{"compound": "Ta2FePd", "space_group": "P4/mmm, no. 123", "method": "r²SCAN", "reflectivity for light of wavelength 450 nm [%]": 53, "reflectivity for light of wavelength 550 nm [%]": 54, "reflectivity for light of wavelength 633 nm [%]": 60, "reflectivity for light of wavelength 650 nm [%]": 61}
{"compound": "Sc2PtAu", "space_group": "Pmc21, no. 26", "method": "r²SCAN", "reflectivity for light of wavelength 450 nm [%]": 43, "reflectivity for light of wavelength 550 nm [%]": 48, "reflectivity for light of wavelength 633 nm [%]": 48, "reflectivity for light of wavelength 650 nm [%]": 48}
{"compound": "Pt4Ge2Bi3", "space_group": "C2/m, no. 12", "method": "r²SCAN", "reflectivity for light of wavelength 450 nm [%]": 58, "reflectivity for light of wavelength 550 nm [%]": 60, "reflectivity for light of wavelength 633 nm [%]": 61, "reflectivity for light of wavelength 650 nm [%]": 61}
{"compound": "Au3SiBi", "space_group": "Imma, no. 74", "method": "r²SCAN", "reflectivity for light of wavelength 450 nm [%]": 61, "reflectivity for light of wavelength 550 nm [%]": 62, "reflectivity for light of wavelength 633 nm [%]": 61, "reflectivity for light of wavelength 650 nm [%]": 61}
{"compound": "SrCaPd2", "space_group": "Amm2, no. 38", "method": "r²SCAN", "reflectivity for light of wavelength 450 nm [%]": 44, "reflectivity for light of wavelength 550 nm [%]": 47, "reflectivity for light of wavelength 633 nm [%]": 50, "reflectivity for light of wavelength 650 nm [%]": 52}
{"compound": "Mg3Ni7As4", "space_group": "C2/m, no. 12", "method": "r²SCAN", "reflectivity for light of wavelength 450 nm [%]": 46, "reflectivity for light of wavelength 550 nm [%]": 48, "reflectivity for light of wavelength 633 nm [%]": 50, "reflectivity for light of wavelength 650 nm [%]": 50}
{"compound": "Ag4ZnGa3", "space_group": "Immm", "method": "r²SCAN", "reflectivity for light of wavelength 450 nm [%]": 80, "reflectivity for light of wavelength 550 nm [%]": 80, "reflectivity for light of wavelength 633 nm [%]": 81, "reflectivity for light of wavelength 650 nm [%]": 81}
{"compound": "La3Si2", "space_group": "Immm, no. 71", "method": "r²SCAN", "reflectivity for light of wavelength 450 nm [%]": 46, "reflectivity for light of wavelength 550 nm [%]": 48, "reflectivity for light of wavelength 633 nm [%]": 52, "reflectivity for light of wavelength 650 nm [%]": 53}
{"compound": "Ca2AuIn", "space_group": "P4/mmm", "method": "r²SCAN", "reflectivity for light of wavelength 450 nm [%]": 44, "reflectivity for light of wavelength 550 nm [%]": 53, "reflectivity for light of wavelength 633 nm [%]": 66, "reflectivity for light of wavelength 650 nm [%]": 69}
{"compound": "CaV2As2", "space_group": "I4/mmm, no. 139", "method": "r²SCAN", "reflectivity for light of wavelength 450 nm [%]": 42, "reflectivity for light of wavelength 550 nm [%]": 39, "reflectivity for light of wavelength 633 nm [%]": 40, "reflectivity for light of wavelength 650 nm [%]": 41}
{"compound": "Zr4Bi2AsP", "space_group": "P-3m1, no. 164", "method": "r²SCAN", "reflectivity for light of wavelength 450 nm [%]": 50, "reflectivity for light of wavelength 550 nm [%]": 47, "reflectivity for light of wavelength 633 nm [%]": 47, "reflectivity for light of wavelength 650 nm [%]": 47}
{"compound": "ScRu2Bi", "space_group": "Fm-3m, no. 225", "method": "r²SCAN", "reflectivity for light of wavelength 450 nm [%]": 53, "reflectivity for light of wavelength 550 nm [%]": 54, "reflectivity for light of wavelength 633 nm [%]": 56, "reflectivity for light of wavelength 650 nm [%]": 56}
{"compound": "Y3Cu6Sn5", "space_group": "Immm, no. 71", "method": "r²SCAN", "reflectivity for light of wavelength 450 nm [%]": 49, "reflectivity for light of wavelength 550 nm [%]": 52, "reflectivity for light of wavelength 633 nm [%]": 57, "reflectivity for light of wavelength 650 nm [%]": 57}
{"compound": "CrCo2InC", "space_group": "P4/mmm, no. 123", "method": "r²SCAN", "reflectivity for light of wavelength 450 nm [%]": 40, "reflectivity for light of wavelength 550 nm [%]": 45, "reflectivity for light of wavelength 633 nm [%]": 50, "reflectivity for light of wavelength 650 nm [%]": 51}
{"compound": "Ni3Pd3Ge2Si", "space_group": "P-62m, no. 189", "method": "r²SCAN", "reflectivity for light of wavelength 450 nm [%]": 51, "reflectivity for light of wavelength 550 nm [%]": 52, "reflectivity for light of wavelength 633 nm [%]": 54, "reflectivity for light of wavelength 650 nm [%]": 54}
{"compound": "Ag3Te", "space_group": "Pm-3m, no. 221", "method": "r²SCAN", "reflectivity for light of wavelength 450 nm [%]": 61, "reflectivity for light of wavelength 550 nm [%]": 58, "reflectivity for light of wavelength 633 nm [%]": 47, "reflectivity for light of wavelength 650 nm [%]": 45}
{"compound": "La6N5S", "space_group": "C2/m, no. 12", "method": "r²SCAN", "reflectivity for light of wavelength 450 nm [%]": 22, "reflectivity for light of wavelength 550 nm [%]": 22, "reflectivity for light of wavelength 633 nm [%]": 22, "reflectivity for light of wavelength 650 nm [%]": 21}
{"compound": "NdMo6S8", "space_group": "R-3", "method": "r²SCAN", "reflectivity for light of wavelength 450 nm [%]": 41, "reflectivity for light of wavelength 550 nm [%]": 44, "reflectivity for light of wavelength 633 nm [%]": 44, "reflectivity for light of wavelength 650 nm [%]": 44}
{"compound": "Sr2CaRh", "space_group": "Cmcm, no. 63", "method": "r2SCAN+rVV10", "reflectivity for light of wavelength 450 nm [%]": 49, "reflectivity for light of wavelength 550 nm [%]": 51, "reflectivity for light of wavelength 633 nm [%]": 54, "reflectivity for light of wavelength 650 nm [%]": 55}
{"compound": "AlHf4N2S", "space_group": "P-6m2, no. 187", "method": "r²SCAN", "reflectivity for light of wavelength 450 nm [%]": 54, "reflectivity for light of wavelength 550 nm [%]": 52, "reflectivity for light of wavelength 633 nm [%]": 53, "reflectivity for light of wavelength 650 nm [%]": 53}
{"compound": "SrIrAl11", "space_group": "C2/m", "method": "r²SCAN", "reflectivity for light of wavelength 450 nm [%]": 71, "reflectivity for light of wavelength 550 nm [%]": 72, "reflectivity for light of wavelength 633 nm [%]": 72, "reflectivity for light of wavelength 650 nm [%]": 73}
{"compound": "La4Ir3Ga", "space_group": "Pmm2, no. 25", "method": "r²SCAN", "reflectivity for light of wavelength 450 nm [%]": 55, "reflectivity for light of wavelength 550 nm [%]": 56, "reflectivity for light of wavelength 633 nm [%]": 56, "reflectivity for light of wavelength 650 nm [%]": 56}
{"compound": "LaYPt10", "space_group": "Pmmm, no. 47", "method": "r²SCAN", "reflectivity for light of wavelength 450 nm [%]": 59, "reflectivity for light of wavelength 550 nm [%]": 65, "reflectivity for light of wavelength 633 nm [%]": 64, "reflectivity for light of wavelength 650 nm [%]": 64}
{"compound": "La3PTe2", "space_group": "P-3m1, no. 164", "method": "r2SCAN+rVV10", "reflectivity for light of wavelength 450 nm [%]": 26, "reflectivity for light of wavelength 550 nm [%]": 20, "reflectivity for light of wavelength 633 nm [%]": 13, "reflectivity for light of wavelength 650 nm [%]": 13}